{"compound": "cubic ScBa2AsO6", "space_group": "Fm-3m", "method": "r²SCAN", "energy separation between the two highest valence bands [eV]": 0.00}
{"compound": "La4Bi2PN2", "space_group": "C2/m", "method": "r2SCAN+rVV10", "density of states at the Fermi energy [per eV per atom]": 0.26}
{"compound": "orthorhombic niobium phosphide NbP", "space_group": "Pnma", "method": "PBEsol", "lowest zone-center optical phonon frequency (negative if imaginary) [cm^-1]": 131.7}
{"compound": "rhombohedral AlF3(01-12) on a monoclinic ZnV2O6(001) substrate", "method": "r2SCAN+rVV10 with HSE06 band edges", "valence-band offset (film minus the substrate) [eV]": -2.36, "conduction-band offset (film minus the substrate) [eV]": 4.80}
{"compound": "rhombohedral magnesium germanide Mg9Ge5", "space_group": "R-3", "method": "r²SCAN", "nearest-neighbour bond length d(Mg–Ge) [Å]": 2.69}
{"compound": "C8H24Cl4N2Pb", "space_group": "Cmc21", "method": "r2SCAN+rVV10", "in-plane electron mass [m_e]": 0.49, "conduction-band density-of-states effective mass [m_e]": 2.8, "conduction-band effective DOS at 300 K [per cm³]": 1.2e+20, "energy offset of the second conduction band from the first [eV]": 0.00, "mh* [m_e]": 0.69, "hole effective mass parallel to the layers [m_e]": 0.46}
{"compound": "Sr4Cu3Mn2O4Se4", "space_group": "C222", "method": "r²SCAN", "density of states at the Fermi energy [per eV per atom]": 0.066}
{"compound": "hexagonal Ba3SbBO3", "space_group": "P6_3/mmc", "method": "r2SCAN+rVV10", "electron effective mass [m_e]": 1.20}
{"compound": "zinc blende ZnTe", "system": "H interstitial defect complexed with Cl substituting for Te (H_i–Cl_Te)", "method": "HSE06", "metastable ε(2+/+) − Ev [eV]": 1.03, "metastable Ec − ε(2+/+) [eV]": 1.21}
{"compound": "tetragonal calcium palladium arsenide Ca2Pd5As2", "space_group": "P4/mmm", "method": "r²SCAN", "spectral width of the hyperbolic regime [eV]": 0.00, "average interband contribution to Im(ε) in the 800–2500 nm range": 36}
{"compound": "monoclinic sodium cadmium plutonium sulfide Na2CdPuS4", "space_group": "P2/m", "method": "r²SCAN", "energy separation to the next valence band of the same spin [eV]": 0.06}
{"compound": "monoclinic sodium lanthanum protactinium selenide Na2LaPaSe4", "space_group": "P2/m", "method": "r2SCAN+rVV10", "magnetic moment per atom [μ_B/atom]": 0.0}
{"compound": "orthorhombic calcium yttrium beryllium oxide CaY2BeO5", "space_group": "Pna2_1", "method": "r²SCAN", "density ρ [g/cc]": 5.08, "signed distance to the hull of all other phases (positive above) [meV per atom]": 27, "cohesion energy [eV/atom]": 6.65}
{"compound": "orthorhombic calcium gallium nitride Ca5Ga2N4", "space_group": "Cmce", "system": "(100) surface, top layer Ca5Ga2N4, then Ca5Ga2N4", "method": "r²SCAN", "average surface stress (fxx + fyy)/2 (positive in tension) [N/m]": 1.1}
{"compound": "monoclinic barium manganese oxide BaMn3O6", "space_group": "C2/m", "system": "(100) surface, top layer Ba0.5MnO (out of BaMnO), then 2 O, BaMnO and 2 O and, on the other side, top layer 0.5 Ba (out of BaMnO), then 2 O", "method": "r²SCAN", "mean surface energy γ [J/m²]": 0.98, "half the trace of the mean surface stress tensor (tensile positive) [N/m]": -0.3}
{"compound": "Ag2ICl2", "space_group": "Immm", "method": "r2SCAN+rVV10", "reflection dip wavelength λ_dip [nm]": 420, "reflectance at the dip [%]": 6}
{"compound": "hexagonal Ho-Fe-Bi compound Ho6FeBi2", "space_group": "P-62m", "method": "r2SCAN+rVV10", "Ho 5d projected DOS at the Fermi level (states/eV per Ho atom)": 0.84, "Fe 3d projected DOS at the Fermi level (states/eV per Fe atom)": 0.28, "Bi 6s projected DOS at the Fermi level (states/eV per Bi atom)": 0.011, "Bi 6p projected DOS at the Fermi level (states/eV per Bi atom)": 0.11}
{"compound": "tetragonal Cu2AgAsS4", "space_group": "I-42m", "method": "perturbation theory (r2SCAN)", "optical dielectric constant (AMSET input)": 12.0}
{"compound": "orthorhombic Y-Nb-Rh-Bi compound YNbRh2Bi2", "space_group": "Pmn2_1", "method": "r²SCAN", "G [GPa]": 51.0, "modulus of elasticity [GPa]": 133, "Poisson's ratio ν": 0.31, "density ρ [g/cc]": 9.98, "bulk modulus [GPa]": 117, "universal elastic anisotropy index": 0.02}
{"compound": "monoclinic strontium copper germanide Sr2CuGe2", "space_group": "C2/m", "method": "r²SCAN", "minimum Ge–Ge interatomic distance [Å]": 2.48, "nearest-neighbour bond length d(Cu–Ge) [Å]": 2.50, "nearest-neighbour bond length d(Sr–Ge) [Å]": 3.12}
{"compound": "tetragonal Ag2Ba2TeSeF2", "space_group": "P4mm", "method": "r²SCAN", "remark": "signs depend on the cell's orientation", "d31 coefficient for second-harmonic generation [pm/V]": 3.03, "d33 coefficient for second-harmonic generation [pm/V]": 1.12}
{"compound": "monoclinic CaNa3Cs4SbTe3", "space_group": "C2/m", "method": "HSE06", "computed band gap [eV]": 2.0}
{"compound": "Co3NiSi8", "space_group": "Pm-3m", "method": "r²SCAN", "intensity reflection coefficient at 450 nm [%]": 38, "intensity reflection coefficient at 550 nm [%]": 29, "intensity reflection coefficient at 633 nm [%]": 23, "intensity reflection coefficient at 650 nm [%]": 23}
{"compound": "cubic Hf-Fe-Ir-Zn compound HfFeIrZn", "space_group": "F-43m", "system": "lattice parameters set to TiFeIrZn values", "method": "MACE-MPA-0 (machine-learned potential)", "lowest zone-center optical phonon frequency (negative if imaginary) [cm^-1]": 181.0}
{"compound": "YRhIn2", "space_group": "Cmcm", "method": "r²SCAN", "absolute value of the nuclear quadrupole coupling constant of indium [MHz]": 162, "highest-frequency In NQR line [MHz]": 27.0}
{"compound": "NaNpO2(OH)2", "space_group": "P212121", "method": "r²SCAN", "computed min. direct gap [eV]": 1.82, "computed band gap with SOC [eV]": 1.63}
{"compound": "tetragonal cadmium beryllium sulfide CdBeS2", "space_group": "I-42d", "method": "HSEsol", "formation energy [eV/atom]": -1.0}
{"compound": "rock-salt MgO(100) on a hexagonal Ti(10-10) substrate", "method": "r2SCAN+rVV10", "remark": "this method missed its lab check", "optical dielectric constant of the film along the surface normal": 3.02}
{"compound": "monoclinic yttrium carbide Y4C7", "space_group": "P2_1/c", "system": "(100) surface, top layer C, then C (out of YC), Y (out of YC), C, 2 Y, C, C (out of YC), Y (out of YC) and 2 C", "method": "r²SCAN", "computed surface gap [eV]": 0.84}
{"compound": "monoclinic MgP4O11", "space_group": "P2_1/c", "method": "HSE06", "optical permittivity ε_opt": 2.31, "refractive index (RI)": 1.52, "birefringence": 0.032, "below-bandgap Fresnel reflectance": 0.042, "electronic polarisability [Å³ per formula unit]": 15.1}
{"compound": "cubic francium technetium chloride Fr2TcCl6", "space_group": "Fm-3m", "system": "T/K = 300", "method": "r2SCAN+rVV10", "lattice thermal conductivity κL [W/(m·K)]": 1.1, "lattice thermal conductivity κ_pure of isotopically pure material [W/(m·K)]": 1.1, "lattice thermal conductivity at a crystallite size of 100 nm [W/(m·K)]": 0.80, "lattice component of thermal diffusivity [mm²/s]": 0.86, "constant-volume heat capacity [MJ/(m³ K)]": 1.28, "anharmonic phonon linewidth as a percentage of phonon frequency (weighted by heat capacity)": 4.2}
{"compound": "pyrite-type RuS2", "space_group": "Pa-3", "system": "at 3 GPa", "method": "PBE0", "computed minimum direct energy gap [eV]": 2.942, "experiment": "RuS2 (Pa-3) at ambient pressure: smallest direct gap = 1.85 eV"}